Simulation summary

Q: What does r²SCAN+rVV10 with HSE06 band edges give for CaNb2O4 (100) (Pbcm) grown on BaTiO3 (100) (P4mm)?
A: The valence band offset (CaNb2O4 relative to BaTiO3) is 2.78 eV and the conduction band offset (CaNb2O4 relative to BaTiO3) is 1.59 eV.

Q: What does r²SCAN+rVV10 with HSE06 band edges give for SnS2 (0001) (P-3m1) grown on SnO2 (100) (P42/mnm)?
A: The valence band offset (SnS2 relative to SnO2) is 1.53 eV and the conduction band offset (SnS2 relative to SnO2) is 0.960 eV.

Task: estimate the r²SCAN+rVV10 with HSE06 band edges result for I4/mmm Ca4P2O(001) on Fm-3m CsH(100).
Answer: valence band offset (Ca4P2O relative to CsH) 1.87 eV and conduction band offset (Ca4P2O relative to CsH) 0.69 eV

Task: estimate the r²SCAN+rVV10 with HSE06 band edges result for HfSe2 (0001) (P-3m1) grown on MgAl2Se4 (0001) (R-3m).
Answer: valence band offset (HfSe2 relative to MgAl2Se4) -0.58 eV and conduction band offset (HfSe2 relative to MgAl2Se4) -1.54 eV